Formula	Symmetry	Functional	Net moment [μB/atom]
Pt2Ni3	Pm, monoclinic	DFT (PBEsol)	0.53